{"compound": "4H-CdBr₂(0001) [4H polytype]/orthorhombic SrGd₂O₄(001)", "method": "r²SCAN+rVV10", "work of interfacial separation [J/m²]": 0.320, "d_min (film–substrate) [Å]": 3.04, "interface dipole barrier [eV]": -0.247}